Simulation summary

Bi2O2Sr2Te3 (C2/m) by r2SCAN+rVV10 => constant-volume heat capacity (Cv, 50 K) 103.5 J/(mol K), constant-volume heat capacity (Cv, 100 K) 158.4 J/(mol K), constant-volume heat capacity (Cv, 200 K) 196.2 J/(mol K), constant-volume heat capacity (Cv, 298 K) 209.7 J/(mol K), constant-volume heat capacity (Cv, 600 K) 220.5 J/(mol K), constant-volume heat capacity (Cv, 1000 K) 223.2 J/(mol K)
Heusler Ru2HfSn (Fm-3m) by r2SCAN => constant-volume heat capacity (Cv, 50 K) 23.2 J/(mol K), constant-volume heat capacity (Cv, 100 K) 62.8 J/(mol K), constant-volume heat capacity (Cv, 200 K) 88.0 J/(mol K), constant-volume heat capacity (Cv, 298 K) 94.0 J/(mol K), constant-volume heat capacity (Cv, 600 K) 98.4 J/(mol K), constant-volume heat capacity (Cv, 1000 K) 99.2 J/(mol K)
Pd2Si2Tm (I4/mmm) by r2SCAN => constant-volume heat capacity (Cv, 50 K) 37.5 J/(mol K), constant-volume heat capacity (Cv, 100 K) 73.0 J/(mol K), constant-volume heat capacity (Cv, 200 K) 103.5 J/(mol K), constant-volume heat capacity (Cv, 298 K) 114.0 J/(mol K), constant-volume heat capacity (Cv, 600 K) 122.0 J/(mol K), constant-volume heat capacity (Cv, 1000 K) 123.5 J/(mol K)
Ca2Fe2O7 (Imma) by r2SCAN+U => constant-volume heat capacity (Cv, 50 K) 23 J/(mol K), constant-volume heat capacity (Cv, 100 K) 78 J/(mol K), constant-volume heat capacity (Cv, 200 K) 169 J/(mol K), constant-volume heat capacity (Cv, 298 K) 214 J/(mol K), constant-volume heat capacity (Cv, 600 K) 257 J/(mol K), constant-volume heat capacity (Cv, 1000 K) 267 J/(mol K)